Calculated properties

Calculations on TaHfO3N [P2_1] with r2SCAN meta-GGA yield a Hf phonon band center of 168 1/cm, a Ta phonon band center of 184 1/cm, an O phonon band center of 478 1/cm and a N phonon band center of 578 1/cm.
Calculations on electrons in Hf7CeO16 [P1] with r²SCAN with spin–orbit coupling (remark: The undoped crystal's own electrons and holes change the coefficient by 10 μV/K or more up to 10¹⁸ per cm³ at 900 K, and the second set's often at heavier doping and lower temperature too. Those values hang on the gap, and on giving electrons and holes the same relaxation time. r2SCAN usually makes a gap too narrow. HSE06 gives these bands a gap of 3.56 eV; The electrons are so heavy that they may hop rather than move in bands, which the calculation assumes) yield a (PF/τ)_max (300 K) of 0.073 ×10¹⁰ W/(m K² s), a (PF/τ)_max (600 K) of 0.065 ×10¹⁰ W/(m K² s) and a (PF/τ)_max (900 K) of 0.079 ×10¹⁰ W/(m K² s).